Calculated properties

SevenNet-0 (machine-learned potential) predicts that Sn2TiBiO6 (space group Fm-3m, cubic) has a volume of the conventional unit cell of 569.0 Å³ and a number of atoms in the cell of 40.

r²SCAN gives ZrO2 (space group Pa-3, cubic) a volume of the unit cell of 140.4 Å³, a number of formula units Z of 4 and a volume per atom of 11.70 Å³.

r²SCAN gives LaYRh2Ge4 (space group Immm) a cell volume of 626.2 Å³ and a number of formula units Z of 4.

r²SCAN predicts that Ga2BAs3 (space group P3m1) has a cell volume V (Z = 1) of 119.1 Å³.